First-principles data

Within DFT (r2SCAN), Hf₄Mn₃Co (P2/m) is found to have a unit cell volume of 138.4 Å³ and a number of atoms in the cell of 8.
Within r2SCAN+rVV10, YNi₂In (Pmma) is found to have a cell volume V (Z = 2) of 139.2 Å³ and a volume per atom of 17.40 Å³.
Within hybrid DFT (HSE06), SrCa3Si2 (Pmc21) is found to have a volume of the unit cell of 349.6 Å³ and a number of formula units Z of 2.
In₇GaAs₄Bi₄ (Pm) was studied in DFT (PBEsol), where its cell volume equals 513.4 Å³ and its number of formula units Z equals 1.
ZrTiZn₁₀ (C2/m) was studied in PET-OMAD-S (machine-learned potential), where its cell volume equals 354.8 Å³ and its number of atoms in the cell equals 24.
Within PET-OMAD-S (machine-learned potential), AgAlSiSe₄ (I4̄) is found to have a cell volume V (Z = 2) of 331.9 Å³.
MnTiTe₂ (Pbcn) was studied in HSE06+D3, where its unit-cell volume equals 368.2 Å³ and its number of formula units Z equals 4.
Co₂AlSi₂ (P3̄m1) was studied in PET-MAD-S 1.6 (machine-learned potential), where its conventional cell volume equals 60.12 Å³, its number of formula units Z equals 1 and its volume per atom equals 12.03 Å³.